Calculated properties

At the r²SCAN+rVV10 level, RuLiCsCl6 in P312 shows a computed VBM–CBM gap of 0.40 eV.
At the HSE06@PBE level, B6As (boron subarsenide) in R-3m shows a computed VBM–CBM gap of 3.42 eV. In the lab, it shows a band gap of 3.2 eV.
At the HSE level, a randomly substituted solid solution of (Ga0.625As0.375)2O3 in C2/m (remark: The cell didn't keep the structure that is given, since its atoms moved up to 1.5 Å from their sites, so its values are those of a distorted form) shows a computed VBM–CBM gap of 3.90 eV.
According to HSE, MgAs4 in P41212 has a computed VBM–CBM gap of 1.47 eV.
At the HSE level, CdK4P2 in R-3m shows a computed VBM–CBM gap of 1.52 eV.
According to r²SCAN, Al2MoO6 in P42/mnm has a computed VBM–CBM gap of 1.22 eV.
At the GLLB-SC level, Ga2GeSe in I-42d (at 4 GPa) shows a computed VBM–CBM gap of 1.29 eV.
According to HSE, LaBa2F8 in I4/mmm has a computed VBM–CBM gap of 0.00 eV.
According to r²SCAN+U, UCs2SeBr5 in I4mm has a computed VBM–CBM gap of 1.34 eV.
At the Hartree-Fock+SOC level, Cd2Zn3SSe4 in R3m shows a computed VBM–CBM gap of 7.62 eV.
At the HSE level, YbNaSiO4 in Pnma shows a computed VBM–CBM gap of 4.88 eV.
At the HSE level, Mn2S3 (dimanganese trisulfide) in P-31c shows a computed VBM–CBM gap of 0.00 eV.